Formula & Space group & Method & Cell volume [Å³] & Number of atoms in the cell & Volume per atom [Å³] \\
\hline
As1 Ga4 P2 Sb1 & P$\bar{4}$2m & AM05 & 182.6 & 8 & 22.82 \\